triclinic CuO<sub>4</sub>W by vdW-DF3-opt2 -> conventional cell volume 134.5 Å³, number of formula units Z 2, volume per atom 11.21 Å³
NiTeO3F in P21/c by PBE+U -> cell volume V 292.6 Å³, number of atoms in the cell 24, volume per atom 12.19 Å³